First-principles data

NiO6SeZn2 in R3, #146 by r²SCAN+U => modulus of rigidity 47 GPa, Young modulus 129 GPa
Ge5Rh9Y4 in R-3m, #166, (10-11) surface plane, outermost layer Y, subsurface Rh, Y and Rh and, on the other side, outermost layer Rh, subsurface Y by DFT-r2SCAN => γ_avg 1.82 J m-2, isotropic part of the mean tensile surface stress 1.1 N/m